{"compound": "monoclinic TiSiN2O", "space_group": "#4", "method": "AM05", "unit cell volume [Å³]": 141.8, "number of formula units Z": 2}
{"compound": "tetragonal lithium bismuth niobium selenide Li2BiNbSe6", "space_group": "#83", "method": "DFT-PBEsol", "unit cell volume (10 atoms) [Å³]": 253.3}
{"compound": "orthorhombic intermetallic ScGa", "space_group": "#63", "method": "DFT (LDA)", "unit cell volume [Å³]": 149.5, "number of formula units Z": 4, "volume per atom [Å³]": 18.69}
{"compound": "Sc4Ag2AuAl", "space_group": "R-3m", "method": "vdW-DF3-opt2", "unit cell volume (hexagonal axes) [Å³]": 466.7, "number of atoms in the cell": 24}
{"compound": "tetragonal ordered GaP0.5Sb0.5", "space_group": "#115", "method": "PBE+D3(BJ)", "unit cell volume (4 atoms) [Å³]": 97.77, "volume per atom [Å³]": 24.44}
{"compound": "monoclinic RbSc5Te2Se6", "space_group": "#8", "method": "PET-OMat-S (machine-learned potential)", "unit cell volume [Å³]": 786.4, "number of atoms in the cell": 28, "volume per atom [Å³]": 28.08}
{"compound": "tetragonal intermetallic MgLa2Y", "space_group": "#99", "method": "rMS-RPBEl", "unit cell volume [Å³]": 132.0, "number of atoms in the cell": 4, "volume per atom [Å³]": 33.00}
{"compound": "orthorhombic titanium tungsten phosphide TiWP2", "space_group": "#44", "method": "DFT-PBE", "unit cell volume [Å³]": 118.5, "number of atoms in the cell": 8, "volume per atom [Å³]": 14.81}
{"compound": "Na4HF3", "space_group": "Pm-3m", "method": "DFT-HSE06", "unit cell volume [Å³]": 102.0, "number of atoms in the cell": 8, "volume per atom [Å³]": 12.76}
{"compound": "SrRu2O6", "space_group": "P63/mcm", "method": "SCAN", "unit cell volume [Å³]": 245.4, "number of atoms in the cell": 18}
{"compound": "Ti3TaIn2", "space_group": "P4/mmm", "method": "DFT-PBEsol", "unit cell volume [Å³]": 108.3, "number of formula units Z": 1, "volume per atom [Å³]": 18.04}
{"compound": "rhombohedral CuS (cupric sulfide)", "space_group": "#160", "method": "DFT-PBEsol", "unit cell volume (hexagonal axes) [Å³]": 503.0, "number of formula units Z": 15}
{"compound": "orthorhombic gold tin bismuth antimonide Au6Sn2BiSb3", "space_group": "#38", "method": "DFT-r2SCAN", "unit cell volume [Å³]": 567.3, "number of atoms in the cell": 24}
{"compound": "AlIn3Ga4Sb8", "space_group": "Cm", "method": "DFT-PBEsol", "unit cell volume (32 atoms) [Å³]": 989.1}
{"compound": "tetragonal yttrium scandium aluminum nitride YSc4AlN6", "space_group": "#99", "method": "PET-OMat-S (machine-learned potential)", "unit cell volume (Z = 1) [Å³]": 141.2}
{"compound": "rhombohedral Pb4SSe2Te", "space_group": "#160", "method": "r²SCAN+SOC", "unit cell volume (hexagonal axes) [Å³]": 723.5, "number of formula units Z": 3}
{"compound": "triclinic HfSbPS6", "space_group": "#2", "method": "r²SCAN+rVV10", "unit cell volume (Z = 2) [Å³]": 429.3}
{"compound": "trigonal Li4AlH3O2", "space_group": "#164", "method": "r²SCAN+D4", "unit cell volume (10 atoms) [Å³]": 79.10}
{"compound": "rhombohedral ordered Ga0.6Al0.4P0.4As0.6", "space_group": "#160", "method": "SevenNet-l3i5 (machine-learned potential)", "unit cell volume (hexagonal axes) [Å³]": 672.7, "number of atoms in the cell": 30}
{"compound": "tetragonal USbTe", "space_group": "#139", "method": "DFT (LDA)", "unit cell volume (12 atoms) [Å³]": 310.1}
{"compound": "orthorhombic NiP (nickel monophosphide)", "space_group": "#61", "method": "r²SCAN+rVV10", "unit cell volume [Å³]": 198.2, "number of atoms in the cell": 16}
{"compound": "orthorhombic platinum nickel silicide PtNiSi2", "space_group": "#26", "method": "PET-OMAD-S (machine-learned potential)", "unit cell volume (8 atoms) [Å³]": 106.6}
{"compound": "orthorhombic manganese cobalt boride MnCoB4", "space_group": "#31", "method": "DFT-r2SCAN", "unit cell volume (Z = 2) [Å³]": 86.28}
{"compound": "InSb", "space_group": "P4/mmm", "method": "DFT-PBEsol", "unit cell volume [Å³]": 56.08, "number of atoms in the cell": 2}
{"compound": "orthorhombic ZnHgSTe", "space_group": "#25", "method": "DFT-PBEsol", "unit cell volume [Å³]": 209.7, "number of formula units Z": 2}
{"compound": "Li3ZrCl7", "space_group": "Cm", "method": "r²SCAN+rVV10", "unit cell volume [Å³]": 594.2, "number of formula units Z": 2}
{"compound": "monoclinic intermetallic Pt4Ag7", "space_group": "#8", "method": "DFT-PBEsol", "unit cell volume [Å³]": 350.0, "number of atoms in the cell": 22}
{"compound": "wurtzite GaN", "space_group": "P63mc", "method": "GFN1-xTB (tight binding)", "unit cell volume [Å³]": 51.83, "number of formula units Z": 2}
{"compound": "Sr3GeN", "space_group": "Pnma", "method": "r²SCAN+rVV10", "unit cell volume (20 atoms) [Å³]": 534.0, "volume per atom [Å³]": 26.70}
{"compound": "orthorhombic intermetallic Ca3Pd2Bi3", "space_group": "#63", "method": "r²SCAN+rVV10", "unit cell volume [Å³]": 830.4, "number of atoms in the cell": 32}
{"compound": "cubic intermetallic WRu2Zn", "space_group": "#225", "method": "r²SCAN+SOC", "unit cell volume (16 atoms) [Å³]": 224.5}
{"compound": "Cs2NaBiBr6", "space_group": "I4/m", "method": "r²SCAN+rVV10", "unit cell volume (Z = 2) [Å³]": 724.4}